First-principles data

| formula | space group | theory | result |
|---|---|---|---|
| V3(PO4)2 | P21/c | HSE06 | unit cell volume 302.6 Å³; number of formula units Z 2 |
| Li3MoO3H3 | R3 | PBEsol | cell volume (hexagonal axes) 293.8 Å³; number of formula units Z 3 |
| ClCsIK | P4/mmm | PBEsol+D3 | cell volume V 177.8 Å³; number of formula units Z 1 |
| AlCTi₂ | R3m | OFR2 | cell volume (hexagonal axes, Z = 3) 164.8 Å³ |